Computed values

With r²SCAN, we obtain for IrAlSi (P4/nmm) a density of 9.02 g/cm³, a cohesive energy of 5.68 eV/atom and a states at Fermi level of 0.32 per eV per atom.